Calculated properties

Formula & Space group & System & Method & Remark & Result \\
\hline
β-SbO2 & C2/c & S on O's site, site 8f at 0.19 0.45 0.68 & r2SCAN with HSE06 band edges & - & 0–0 transition energy for electron capture starting from charge state +1 2.51 eV; Franck–Condon relaxation energy on electron trapping by the +1 charge state 0.64 eV; mean phonon energy E$_{ph}$ for capture of an electron by the +1 charge state 57 meV; lower bound on the Huang–Rhys factor S for electron capture in charge state +1 11.3; classical energy barrier to non-radiative electron capture by the defect in charge state +1 1.35 eV; emission maximum assuming radiative electron capture by a center of charge +1 1.86 eV \\
BaNbSbO$_{6}$ & P$\bar{3}$1c, No. 163 & silicon-on-antimony substitution (Si$_{Sb}$) & r2SCAN with HSE06 band edges & further charges may be stable & 0–0 transition energy for electron capture starting from charge state 0 2.75 eV; Franck–Condon relaxation energy on electron trapping by the 0 charge state 1.76 eV; mean phonon energy E$_{ph}$ for capture of an electron by the 0 charge state 69 meV; lower bound on the Huang–Rhys factor S for electron capture in charge state 0 25.4; classical energy barrier to non-radiative electron capture by the defect in charge state 0 0.14 eV; emission maximum assuming radiative electron capture by a center of charge 0 0.99 eV \\
CsMgH$_{3}$ & R$\bar{3}$m, No. 166 & copper interstitial (Cu$_{i}$) & r2SCAN with HSE06 band edges & - & 0–0 transition energy for electron capture starting from charge state +3 3.13 eV; Franck–Condon relaxation energy on electron trapping by the +3 charge state 1.63 eV; mean phonon energy E$_{ph}$ for capture of an electron by the +3 charge state 75 meV; classical energy barrier to non-radiative electron capture by the defect in charge state +3 0.35 eV; emission maximum assuming radiative electron capture by a center of charge +3 1.50 eV; full width at half maximum of the emission band at 300 K for electron capture at charge +3 0.87 eV \\
KInBr4 & Pnna & Sn on In's site & r2SCAN+rVV10 with HSE06 band edges & - & ZPL position for hole capture by a center of charge 0 2.24 eV; E$_{rel}$ (h⁺ capture at q = 0) 1.03 eV; average phonon energy ⟨ħω⟩ for hole trapping at a defect of charge 0 16 meV; lower-bound estimate of the Huang–Rhys parameter S for hole trapping in charge state 0 63.7; classical energy barrier for hole capture by multiphonon emission at charge 0 0.35 eV; peak emission energy E$_{em}$ for hole capture at charge 0 (if radiative) 1.20 eV \\
Y2Mo3O12 & Pba2 & F on O's site, site 4c at 0.18 0.37 0.64 & r2SCAN with HSE06 band edges & - & ZPL position for hole capture by a center of charge 0 4.16 eV; E$_{rel}$ (h⁺ capture at q = 0) 1.13 eV; average phonon energy ⟨ħω⟩ for hole trapping at a defect of charge 0 85 meV; lower-bound estimate of the Huang–Rhys parameter S for hole trapping in charge state 0 13.3; classical energy barrier for hole capture by multiphonon emission at charge 0 2.04 eV; peak emission energy E$_{em}$ for hole capture at charge 0 (if radiative) 3.03 eV \\
β-gallium(II) sulfide & P6$_{3}$/mmc, No. 194 & sulfur monovacancy (V$_{S}$) & r2SCAN+rVV10 with HSE06 band edges & further charges may be stable & ZPL position for hole capture by a center of charge -1 1.69 eV; E$_{rel}$ (h⁺ capture at q = -1) 0.43 eV; average phonon energy ⟨ħω⟩ for hole trapping at a defect of charge -1 24 meV; lower-bound estimate of the Huang–Rhys parameter S for hole trapping in charge state -1 18.4; peak emission energy E$_{em}$ for hole capture at charge -1 (if radiative) 1.26 eV \\
tetragonal potassium hydrogen fluoride & - & chlorine-on-fluorine substitution (Cl$_{F}$) & r2SCAN with HSE06 band edges & - & 0–0 transition energy for electron capture starting from charge state +2 7.46 eV; Franck–Condon relaxation energy on electron trapping by the +2 charge state 5.01 eV; mean phonon energy E$_{ph}$ for capture of an electron by the +2 charge state 66 meV; lower bound on the Huang–Rhys factor S for electron capture in charge state +2 75.4; emission maximum assuming radiative electron capture by a center of charge +2 2.44 eV \\
BaSO4 & Pnma & Na on Ba's site & r2SCAN with HSE06 band edges & further charges may be stable & 0–0 transition energy for electron capture starting from charge state 0 6.43 eV; Franck–Condon relaxation energy on electron trapping by the 0 charge state 1.51 eV; mean phonon energy E$_{ph}$ for capture of an electron by the 0 charge state 75 meV; classical energy barrier to non-radiative electron capture by the defect in charge state 0 3.99 eV; emission maximum assuming radiative electron capture by a center of charge 0 4.91 eV; full width at half maximum of the emission band at 300 K for electron capture at charge 0 0.84 eV \\